ScVPd6 (P4/mmm); r2SCAN; largest sphere-integrated spin magnetisation: 1.64 Bohr magnetons
MnGaB (Cmmm); r2SCAN; largest sphere-integrated spin magnetisation: 2.45 Bohr magnetons
EuNi2Sb2 (I4/mmm); r2SCAN; largest sphere-integrated spin magnetisation: 6.84 Bohr magnetons
Pu2O2S (P-3m1); r2SCAN; largest sphere-integrated spin magnetisation: 4.30 Bohr magnetons
Hg2Ni2SF6 (Fd-3m); r2SCAN+U; largest sphere-integrated spin magnetisation: 1.76 Bohr magnetons; splitting between spin-up and spin-down bands averaged over the top 1 eV of filled states: 0.040 eV; mean spin-splitting energy over the first 1 eV of the unoccupied bands: 0.001 eV; stabilization energy of the best altermagnetic state over the best competing magnetic state: 0.3 meV per magnetic atom
Co2P3O10 (C2/c); r2SCAN+U; largest sphere-integrated spin magnetisation: 2.76 Bohr magnetons; splitting between spin-up and spin-down bands averaged over the top 1 eV of filled states: 0.017 eV; mean spin-splitting energy over the first 1 eV of the unoccupied bands: 0.011 eV; stabilization energy of the best altermagnetic state over the best competing magnetic state: 0.0 meV per magnetic atom
Bi2MgMnO6 (R3); r2SCAN+U; largest sphere-integrated spin magnetisation: 2.59 Bohr magnetons
ScCo2B2C (I4/mmm); r2SCAN; largest sphere-integrated spin magnetisation: 0.91 Bohr magnetons
Sr2YCu2AlO7 (Ima2); r2SCAN+U; largest sphere-integrated spin magnetisation: 0.60 Bohr magnetons; splitting between spin-up and spin-down bands averaged over the top 1 eV of filled states: 0.008 eV; mean spin-splitting energy over the first 1 eV of the unoccupied bands: 0.004 eV; stabilization energy of the best altermagnetic state over the best competing magnetic state: 0.0 meV per magnetic atom
V3WS6 (P6_322); r2SCAN; largest sphere-integrated spin magnetisation: 0.83 Bohr magnetons; stabilization energy of the best altermagnetic state over the best competing magnetic state: -12 meV per magnetic atom
K2CoWO2(PO4)2 (P4_12_12); r2SCAN+U; largest sphere-integrated spin magnetisation: 2.62 Bohr magnetons; splitting between spin-up and spin-down bands averaged over the top 1 eV of filled states: 0.006 eV; mean spin-splitting energy over the first 1 eV of the unoccupied bands: 0.007 eV; stabilization energy of the best altermagnetic state over the best competing magnetic state: 0.0 meV per magnetic atom
FeNiP (I-4m2); r2SCAN; largest sphere-integrated spin magnetisation: 2.19 Bohr magnetons
GaMoO3 (C2/c); r2SCAN+U; largest sphere-integrated spin magnetisation: 1.76 Bohr magnetons
Ba2CuTeO6 (C2/m); r2SCAN; largest sphere-integrated spin magnetisation: 0.64 Bohr magnetons
Cs3CaCe3S8 (R-3m); r2SCAN+rVV10; largest sphere-integrated spin magnetisation: 0.39 Bohr magnetons
Sc2Co (I4/mcm); r2SCAN; largest sphere-integrated spin magnetisation: 0.87 Bohr magnetons